{"formula": "a-(ZrO2)0.78(TiO2)0.22", "xc": "r2SCAN with HSE06's shift", "remark": "a learned potential made the glass", "calculated Tauc optical gap [eV]": 4.375, "n(633 nm)": 2.265}
{"formula": "a-Ge38Se62", "xc": "r2SCAN with HSE06's shift", "remark": "a learned potential made the glass; this method failed a lab check: Tauc gap, between like materials", "calculated Tauc optical gap [eV]": 1.292}